Calculated properties

DFT-r2SCAN predicts that Zn$_{3}$Au (Pmmn) has an ω$_{p}$ of 7.97 eV, an RMS Fermi velocity of 12.8 ×10⁵ m/s, a bulk resistivity × electron mean free path of 10.4 ×10⁻¹⁶ Ω m², a smallest principal plasma frequency of 7.47 eV, a largest principal plasma frequency of 8.53 eV and a ρλ product along the best axis of 9.76 ×10⁻¹⁶ Ω m². DFT-r2SCAN gives Pd$_{3}$Ru$_{3}$Ta$_{2}$ (Pmmm) an ω$_{p}$ of 4.87 eV, an RMS Fermi velocity of 4.75 ×10⁵ m/s, a bulk resistivity × electron mean free path of 11.0 ×10⁻¹⁶ Ω m², a smallest principal plasma frequency of 3.83 eV, a largest principal plasma frequency of 5.61 eV and a ρλ product along the best axis of 7.96 ×10⁻¹⁶ Ω m². DFT-r2SCAN predicts that cubic perovskite NbSrO$_{3}$ (Pm$\bar{3}$m) has an ω$_{p}$ of 4.83 eV, an RMS Fermi velocity of 7.00 ×10⁵ m/s and a bulk resistivity × electron mean free path of 14.7 ×10⁻¹⁶ Ω m². DFT-r2SCAN gives Y2Rh5SnSi2 (P4/mbm) an ω$_{p}$ of 3.69 eV, an RMS Fermi velocity of 4.47 ×10⁵ m/s, a bulk resistivity × electron mean free path of 17.6 ×10⁻¹⁶ Ω m², a smallest principal plasma frequency of 2.50 eV, a largest principal plasma frequency of 5.34 eV and a ρλ product along the best axis of 9.43 ×10⁻¹⁶ Ω m². DFT-r2SCAN gives GaHf (Pbcm) an ω$_{p}$ of 2.33 eV, an RMS Fermi velocity of 3.06 ×10⁵ m/s, a bulk resistivity × electron mean free path of 29.9 ×10⁻¹⁶ Ω m², a smallest principal plasma frequency of 1.19 eV, a largest principal plasma frequency of 3.06 eV and a ρλ product along the best axis of 17.9 ×10⁻¹⁶ Ω m². DFT-r2SCAN gives Mn$_{2}$Y$_{2}$B$_{2}$C (C2/m) an ω$_{p}$ of 2.82 eV, an RMS Fermi velocity of 3.07 ×10⁵ m/s, a bulk resistivity × electron mean free path of 21.2 ×10⁻¹⁶ Ω m², a smallest principal plasma frequency of 2.10 eV, a largest principal plasma frequency of 3.19 eV and a ρλ product along the best axis of 16.4 ×10⁻¹⁶ Ω m². DFT-r2SCAN gives Nb$_{2}$LiO$_{4}$ (Pnnm) an ω$_{p}$ of 2.61 eV, an RMS Fermi velocity of 2.46 ×10⁵ m/s, a bulk resistivity × electron mean free path of 20.6 ×10⁻¹⁶ Ω m², a smallest principal plasma frequency of 0.76 eV, a largest principal plasma frequency of 3.23 eV and a ρλ product along the best axis of 14.2 ×10⁻¹⁶ Ω m². DFT-r2SCAN gives Ti8FeSi2 (Immm) an ω$_{p}$ of 1.77 eV, an RMS Fermi velocity of 1.53 ×10⁵ m/s, a bulk resistivity × electron mean free path of 27.5 ×10⁻¹⁶ Ω m², a smallest principal plasma frequency of 1.35 eV, a largest principal plasma frequency of 2.00 eV and a ρλ product along the best axis of 21.7 ×10⁻¹⁶ Ω m². r²SCAN+U predicts that NbRhCoO$_{6}$ (P4$_{2}$nm) has an ω$_{p}$ of 0.28 eV, an RMS Fermi velocity of 0.91 ×10⁵ m/s, a bulk resistivity × electron mean free path of 645 ×10⁻¹⁶ Ω m², a smallest principal plasma frequency of 0.23 eV, a largest principal plasma frequency of 0.30 eV and a ρλ product along the best axis of 592 ×10⁻¹⁶ Ω m². DFT-r2SCAN gives ZrYSi (P4/nmm) an ω$_{p}$ of 2.90 eV, an RMS Fermi velocity of 3.21 ×10⁵ m/s, a bulk resistivity × electron mean free path of 20.4 ×10⁻¹⁶ Ω m², a smallest principal plasma frequency of 1.70 eV, a largest principal plasma frequency of 3.34 eV and a ρλ product along the best axis of 15.9 ×10⁻¹⁶ Ω m². DFT-r2SCAN predicts that Tm4Zn5Ge6 (Cmc21) has an ω$_{p}$ of 1.33 eV, an RMS Fermi velocity of 4.21 ×10⁵ m/s, a bulk resistivity × electron mean free path of 127 ×10⁻¹⁶ Ω m², a smallest principal plasma frequency of 0.99 eV, a largest principal plasma frequency of 1.53 eV and a ρλ product along the best axis of 99.6 ×10⁻¹⁶ Ω m². DFT-r2SCAN gives In$_{4}$PtPdY$_{2}$ (Amm2) an ω$_{p}$ of 3.77 eV, an RMS Fermi velocity of 5.61 ×10⁵ m/s, a bulk resistivity × electron mean free path of 21.0 ×10⁻¹⁶ Ω m², a smallest principal plasma frequency of 2.91 eV, a largest principal plasma frequency of 4.52 eV and a ρλ product along the best axis of 14.8 ×10⁻¹⁶ Ω m². DFT-r2SCAN predicts that Ga$_{3}$Cu$_{8}$Ca$_{3}$ (C2/m) has an ω$_{p}$ of 4.40 eV, an RMS Fermi velocity of 5.48 ×10⁵ m/s, a bulk resistivity × electron mean free path of 15.0 ×10⁻¹⁶ Ω m², a smallest principal plasma frequency of 3.89 eV, a largest principal plasma frequency of 4.91 eV and a ρλ product along the best axis of 11.6 ×10⁻¹⁶ Ω m². DFT-r2SCAN predicts that Zr2GeSb (R-3m) has an ω$_{p}$ of 4.14 eV, an RMS Fermi velocity of 5.51 ×10⁵ m/s, a bulk resistivity × electron mean free path of 16.3 ×10⁻¹⁶ Ω m², a smallest principal plasma frequency of 2.65 eV, a largest principal plasma frequency of 4.71 eV and a ρλ product along the best axis of 12.8 ×10⁻¹⁶ Ω m². DFT-r2SCAN gives AlZn$_{3}$Ba$_{2}$ (Fmmm) an ω$_{p}$ of 3.45 eV, an RMS Fermi velocity of 4.16 ×10⁵ m/s, a bulk resistivity × electron mean free path of 20.9 ×10⁻¹⁶ Ω m², a smallest principal plasma frequency of 2.41 eV, a largest principal plasma frequency of 3.97 eV and a ρλ product along the best axis of 16.9 ×10⁻¹⁶ Ω m². r²SCAN+rVV10 gives Mo$_{4}$TaS$_{10}$ (P1) an ω$_{p}$ of 1.82 eV, an RMS Fermi velocity of 3.05 ×10⁵ m/s, a bulk resistivity × electron mean free path of 51.5 ×10⁻¹⁶ Ω m², a smallest principal plasma frequency of 1.44 eV, a largest principal plasma frequency of 2.29 eV and a ρλ product along the best axis of 33.0 ×10⁻¹⁶ Ω m². DFT-r2SCAN gives inverse Heusler Mn2RhGa (F-43m) an ω$_{p}$ of 5.06 eV, an RMS Fermi velocity of 5.02 ×10⁵ m/s, a bulk resistivity × electron mean free path of 9.83 ×10⁻¹⁶ Ω m² and a spin polarisation of the current of -7 %. DFT-r2SCAN predicts that In$_{3}$FeSc$_{3}$Ge$_{2}$ (P$\bar{6}$2m) has an ω$_{p}$ of 1.68 eV, an RMS Fermi velocity of 2.11 ×10⁵ m/s, a bulk resistivity × electron mean free path of 38.7 ×10⁻¹⁶ Ω m², a smallest principal plasma frequency of 1.55 eV, a largest principal plasma frequency of 1.93 eV and a ρλ product along the best axis of 30.2 ×10⁻¹⁶ Ω m². DFT-r2SCAN gives Sr2RhPt3 (R-3m) an ω$_{p}$ of 3.87 eV, an RMS Fermi velocity of 5.90 ×10⁵ m/s, a bulk resistivity × electron mean free path of 20.1 ×10⁻¹⁶ Ω m², a smallest principal plasma frequency of 3.85 eV, a largest principal plasma frequency of 3.88 eV and a ρλ product along the best axis of 20.1 ×10⁻¹⁶ Ω m². r²SCAN+rVV10 predicts that Bi$_{3}$HfSr (Pbcm) has an ω$_{p}$ of 3.66 eV, an RMS Fermi velocity of 5.22 ×10⁵ m/s, a bulk resistivity × electron mean free path of 25.8 ×10⁻¹⁶ Ω m², a smallest principal plasma frequency of 0.70 eV, a largest principal plasma frequency of 4.63 eV and a ρλ product along the best axis of 16.5 ×10⁻¹⁶ Ω m². DFT-r2SCAN gives Ni2Si (P-62m) an ω$_{p}$ of 4.02 eV, an RMS Fermi velocity of 4.69 ×10⁵ m/s, a bulk resistivity × electron mean free path of 14.8 ×10⁻¹⁶ Ω m², a smallest principal plasma frequency of 3.57 eV, a largest principal plasma frequency of 4.80 eV and a ρλ product along the best axis of 9.53 ×10⁻¹⁶ Ω m². Experiment gives Ni2Si (Pnma) a plasma energy of 2.4 eV (optical). DFT-r2SCAN gives SnSc$_{4}$AsSe$_{2}$ (P2/m) an ω$_{p}$ of 3.58 eV, an RMS Fermi velocity of 6.03 ×10⁵ m/s, a bulk resistivity × electron mean free path of 23.3 ×10⁻¹⁶ Ω m², a smallest principal plasma frequency of 3.51 eV, a largest principal plasma frequency of 3.62 eV and a ρλ product along the best axis of 22.5 ×10⁻¹⁶ Ω m². DFT-r2SCAN predicts that Sc3Ni2In4 (P-6) has an ω$_{p}$ of 2.91 eV, an RMS Fermi velocity of 4.86 ×10⁵ m/s, a bulk resistivity × electron mean free path of 29.5 ×10⁻¹⁶ Ω m², a smallest principal plasma frequency of 1.01 eV, a largest principal plasma frequency of 4.83 eV and a ρλ product along the best axis of 10.9 ×10⁻¹⁶ Ω m². DFT-r2SCAN gives Ag$_{2}$PtSc$_{3}$ (P4/mmm) an ω$_{p}$ of 5.20 eV, an RMS Fermi velocity of 5.49 ×10⁵ m/s, a bulk resistivity × electron mean free path of 10.5 ×10⁻¹⁶ Ω m², a smallest principal plasma frequency of 4.46 eV, a largest principal plasma frequency of 5.53 eV and a ρλ product along the best axis of 9.49 ×10⁻¹⁶ Ω m². DFT-r2SCAN gives Fe$_{2}$YB$_{2}$ (P$\bar{1}$) an ω$_{p}$ of 1.66 eV, an RMS Fermi velocity of 1.65 ×10⁵ m/s, a bulk resistivity × electron mean free path of 31.4 ×10⁻¹⁶ Ω m², a smallest principal plasma frequency of 1.43 eV, a largest principal plasma frequency of 1.84 eV and a ρλ product along the best axis of 26.0 ×10⁻¹⁶ Ω m². DFT-r2SCAN gives Rh2Se3 (R-3c) an ω$_{p}$ of 0.40 eV, an RMS Fermi velocity of 1.76 ×10⁵ m/s, a bulk resistivity × electron mean free path of 581 ×10⁻¹⁶ Ω m², a smallest principal plasma frequency of 0.40 eV, a largest principal plasma frequency of 0.41 eV and a ρλ product along the best axis of 577 ×10⁻¹⁶ Ω m². DFT-r2SCAN predicts that NiRuAs4 (P2/m) has an ω$_{p}$ of 3.34 eV, an RMS Fermi velocity of 4.80 ×10⁵ m/s, a bulk resistivity × electron mean free path of 23.2 ×10⁻¹⁶ Ω m², a smallest principal plasma frequency of 2.78 eV, a largest principal plasma frequency of 4.03 eV and a ρλ product along the best axis of 17.8 ×10⁻¹⁶ Ω m². DFT-r2SCAN predicts that ordered Zr$_{0.8}$Ti$_{0.2}$Rh (P4/mmm) has an ω$_{p}$ of 4.72 eV, an RMS Fermi velocity of 3.57 ×10⁵ m/s, a bulk resistivity × electron mean free path of 8.69 ×10⁻¹⁶ Ω m², a smallest principal plasma frequency of 4.36 eV, a largest principal plasma frequency of 4.89 eV and a ρλ product along the best axis of 7.99 ×10⁻¹⁶ Ω m². DFT-r2SCAN gives Pd$_{3}$Y$_{2}$Ca$_{2}$ (R$\bar{3}$m) an ω$_{p}$ of 3.40 eV, an RMS Fermi velocity of 3.55 ×10⁵ m/s, a bulk resistivity × electron mean free path of 16.7 ×10⁻¹⁶ Ω m², a smallest principal plasma frequency of 2.96 eV, a largest principal plasma frequency of 3.60 eV and a ρλ product along the best axis of 15.1 ×10⁻¹⁶ Ω m². DFT-r2SCAN predicts that Ti$_{3}$GeN$_{2}$ (P6$_{3}$/mmc) has an ω$_{p}$ of 3.60 eV, an RMS Fermi velocity of 3.68 ×10⁵ m/s, a bulk resistivity × electron mean free path of 14.9 ×10⁻¹⁶ Ω m², a smallest principal plasma frequency of 3.44 eV, a largest principal plasma frequency of 3.67 eV and a ρλ product along the best axis of 13.9 ×10⁻¹⁶ Ω m². DFT-r2SCAN predicts that GaPt$_{2}$MgLa (I$\bar{4}$m2) has an ω$_{p}$ of 4.75 eV, an RMS Fermi velocity of 5.74 ×10⁵ m/s, a bulk resistivity × electron mean free path of 13.0 ×10⁻¹⁶ Ω m², a smallest principal plasma frequency of 4.22 eV, a largest principal plasma frequency of 5.00 eV and a ρλ product along the best axis of 11.2 ×10⁻¹⁶ Ω m². DFT-r2SCAN gives Sr5Ag4Zn (P4/mmm) an ω$_{p}$ of 4.73 eV, an RMS Fermi velocity of 5.69 ×10⁵ m/s, a bulk resistivity × electron mean free path of 14.2 ×10⁻¹⁶ Ω m², a smallest principal plasma frequency of 4.59 eV, a largest principal plasma frequency of 4.79 eV and a ρλ product along the best axis of 13.0 ×10⁻¹⁶ Ω m².